Computed values

Within DFT (PBE), AuCuSn2 intermetallic (space group Imm2) is found to have a unit cell volume of 345.9 Å³, a number of formula units Z of 4 and a volume per atom of 21.62 Å³.